Calculated properties

r2SCAN+rVV10 predicts that Li2AgAsI6 [R3] has an E_hull of 30 meV atom⁻¹, an E_coh of 2.47 eV atom⁻¹, a D_calc of 5.08 g/cm³ and an E_form (SOC) of -0.637 eV atom⁻¹. r2SCAN+U predicts that AlVO3 [P21/m] has an E_hull of 94 meV atom⁻¹ and a D_calc of 3.87 g/cm³. r2SCAN+rVV10 predicts that C14H16O3S [No. 2] has an E_hull of 148 meV atom⁻¹, an E_coh of 4.84 eV atom⁻¹ and a D_calc of 1.38 g/cm³. DFT-r2SCAN gives Rb3(AsF6)Cl2 [C2/m] an E_hull of 62 meV atom⁻¹, an E_coh of 3.53 eV atom⁻¹ and a D_calc of 2.91 g/cm³. r2SCAN+rVV10 gives S4Se2V3 [No. 156] an E_hull of 66 meV atom⁻¹, an E_coh of 4.58 eV atom⁻¹ and a D_calc of 4.23 g/cm³. DFT-r2SCAN gives Bi4Cs6O9 [No. 2] an E_hull of 9 meV atom⁻¹, an E_coh of 3.50 eV atom⁻¹, a D_calc of 6.05 g/cm³ and an E_form (SOC) of -1.388 eV atom⁻¹. r2SCAN+U predicts that Fe3GaLi4O8 [No. 166] has an E_hull of 35 meV atom⁻¹ and a D_calc of 4.50 g/cm³. r2SCAN+U+rVV10 gives AgCl6CsMo [No. 149] an E_hull of 92 meV atom⁻¹ and a D_calc of 3.10 g/cm³. r2SCAN+rVV10 predicts that BaCaTe2 [P63/mmc] has an E_hull of 52 meV atom⁻¹, an E_coh of 4.33 eV atom⁻¹, a D_calc of 4.84 g/cm³ and an E_form (SOC) of -1.961 eV atom⁻¹. DFT-r2SCAN predicts that K3LiNa2O6Te [No. 9] has an E_hull of 0.0 meV atom⁻¹, an E_coh of 3.66 eV atom⁻¹, a D_calc of 3.52 g/cm³ and an E_form (SOC) of -1.681 eV atom⁻¹. r2SCAN+U gives Fe2P2O7 [C2/m] an E_hull of 8 meV atom⁻¹ and a D_calc of 3.88 g/cm³. DFT-r2SCAN predicts that Cd3(SeO3)2Cl2 [C2/m] has an E_hull of 23 meV atom⁻¹, an E_coh of 3.30 eV atom⁻¹ and a D_calc of 4.86 g/cm³. r2SCAN+rVV10 gives NSe2 [No. 1] an E_hull of 62 meV atom⁻¹, an E_coh of 3.35 eV atom⁻¹ and a D_calc of 3.40 g/cm³. r2SCAN+rVV10 predicts that Cl6Cs2KPm [No. 14] (remark: 4f levels left out) has an E_hull of 10 meV atom⁻¹ and a D_calc of 3.16 g/cm³. r2SCAN+rVV10 predicts that BaS4Ti [No. 15] has an E_hull of 128 meV atom⁻¹, an E_coh of 4.76 eV atom⁻¹ and a D_calc of 3.16 g/cm³. DFT-r2SCAN gives C2Na2O6Sr [No. 148] an E_hull of 37 meV atom⁻¹, an E_coh of 5.40 eV atom⁻¹ and a D_calc of 2.98 g/cm³. DFT-r2SCAN gives B2Cs2O7Sb2 [No. 164] an E_hull of 44 meV atom⁻¹, an E_coh of 4.99 eV atom⁻¹, a D_calc of 4.86 g/cm³ and an E_form (SOC) of -2.003 eV atom⁻¹. DFT-r2SCAN predicts that Bi2CuO7V [No. 2] has an E_hull of 53 meV atom⁻¹, an E_coh of 4.55 eV atom⁻¹, a D_calc of 7.14 g/cm³ and an E_form (SOC) of -1.457 eV atom⁻¹. r2SCAN+rVV10 gives AgHgRbSe2 [No. 12] an E_hull of 41 meV atom⁻¹, an E_coh of 2.62 eV atom⁻¹, a D_calc of 6.25 g/cm³ and an E_form (SOC) of -0.597 eV atom⁻¹. r2SCAN+rVV10 gives BrClFSm [No. 160] (remark: 4f levels left out) an E_hull of 11 meV atom⁻¹ and a D_calc of 5.04 g/cm³. r2SCAN+rVV10 predicts that Cs5AtCl4 [I4/m] has an E_hull of 67 meV atom⁻¹, a D_calc of 3.73 g/cm³ and an E_form (SOC) of -2.107 eV atom⁻¹. r2SCAN+rVV10 predicts that Ca3P2 (calcium phosphide) [No. 12] has an E_hull of 0.0 meV atom⁻¹, an E_coh of 4.08 eV atom⁻¹ and a D_calc of 2.25 g/cm³. When Ca3P2 (trigonal, R3m) is measured, the density is 2.51 g/cm³. r2SCAN+rVV10 gives Ce2Cs3S6U [No. 12] an E_hull of 2 meV atom⁻¹, an E_coh of 4.96 eV atom⁻¹, a D_calc of 4.92 g/cm³ and an E_form (SOC) of -1.995 eV atom⁻¹. DFT-r2SCAN predicts that AlInMgS4 [No. 74] has an E_hull of 34 meV atom⁻¹, an E_coh of 3.98 eV atom⁻¹ and a D_calc of 3.43 g/cm³. r2SCAN+rVV10 gives C28H24N6NiO4S4 [No. 2] an E_hull of 255 meV atom⁻¹, an E_coh of 5.01 eV atom⁻¹ and a D_calc of 1.61 g/cm³. DFT-r2SCAN predicts that Cs2NbF6 [Cmcm] has an E_hull of 0.0 meV atom⁻¹, an E_coh of 4.73 eV atom⁻¹ and a D_calc of 4.51 g/cm³. r2SCAN+rVV10 gives Rb2TcI4Cl2 [C2/m] an E_hull of 12 meV atom⁻¹, an E_coh of 3.05 eV atom⁻¹, a D_calc of 4.42 g/cm³ and an E_form (SOC) of -1.184 eV atom⁻¹. r2SCAN+rVV10 predicts that C2F4 [P21/c] has an E_hull of 428 meV atom⁻¹, an E_coh of 4.43 eV atom⁻¹ and a D_calc of 2.38 g/cm³. r2SCAN+rVV10 gives CuSeSrTe2Y [No. 63] an E_hull of 8 meV atom⁻¹, an E_coh of 4.57 eV atom⁻¹, a D_calc of 5.84 g/cm³ and an E_form (SOC) of -1.538 eV atom⁻¹. r2SCAN+rVV10 predicts that CsAuI2 [C2/m] has an E_hull of 97 meV atom⁻¹, an E_coh of 2.74 eV atom⁻¹, a D_calc of 5.80 g/cm³ and an E_form (SOC) of -0.836 eV atom⁻¹. DFT-r2SCAN gives Li2P2S6 [C2/m] an E_hull of 16 meV atom⁻¹, an E_coh of 3.44 eV atom⁻¹ and a D_calc of 2.10 g/cm³. r2SCAN+U predicts that VP3O9 (vanadium(III) metaphosphate) [No. 9] has an E_hull of 7 meV atom⁻¹ and a D_calc of 2.95 g/cm³.